Calculated properties

With r2SCAN+rVV10 with HSE06 band edges, we obtain for Sc(0001) on LaInO3(001) (orthorhombic perovskite structure) (remark: the interface didn't stay intact) an n-SBH of 0.72 eV.
With r2SCAN+rVV10 with HSE06 band edges, we obtain for Fm-3m Ag(110) on I-42m Ag2BaGeS4(110), fit 2 (remark: this method failed a lab check: a barrier's change between two metals on one substrate) an n-SBH of 1.11 eV and a p-SBH of 0.518 eV.
Calculations on CaSe (100) covered by Mo2N (001) with r2SCAN+rVV10 with HSE06 band edges (remark: this method failed a lab check: a barrier's change between two metals on one substrate) yield an n-SBH of 0.46 eV and a p-SBH of 2.39 eV.
With r2SCAN with HSE06 band edges, we obtain for a Nb3Sb/Si (001) stack (remark: this method failed its lab check) an n-SBH of 0.40 eV and a p-SBH of 0.71 eV.
Calculations on a ZrRu2/Si (111) stack with r2SCAN with HSE06 band edges (remark: this method failed its lab check) yield an n-SBH of 0.33 eV and a p-SBH of 0.79 eV.
Calculations on P63/mmc Ti(0001) on P6322 BaAl2O4(0001) with r2SCAN+rVV10 with HSE06 band edges (remark: this method failed a lab check: a barrier's change between two metals on one substrate) yield an n-SBH of 1.20 eV and a p-SBH of 4.44 eV.
Calculations on the interface between a-B0.7La0.3O1.5 and ML WSe2 with r2SCAN with hybrid band edges (remark: a learned potential made the glass; this method failed its lab check) yield a conduction band offset (B0.7La0.3O1.5 minus WSe2) of 2.69 eV and a valence band offset (barrier for holes from WSe2 into B0.7La0.3O1.5) of 3.142 eV.
With r2SCAN+rVV10 with HSE06 band edges, we obtain for GaSb (110) covered by TiTc (110) (remark: this method failed a lab check: a barrier's change between two metals on one substrate) an n-SBH of 0.35 eV and a p-SBH of 0.26 eV.